orthorhombic Pt2B (Pnnm)
functional: r2SCAN-L
volume of the unit cell: 80.19 Å³
number of formula units Z: 2

KTlS3 (Cmc21)
functional: BEEF-vdW
unit cell volume (20 atoms): 583.0 Å³